Simulation summary

Q: What does HSE06 hybrid DFT give for La2(HPO3)3·2H2O (space group P-1)?
A: The calculated least direct gap is 7.50 eV and the calculated band gap with spin-orbit coupling is 7.41 eV.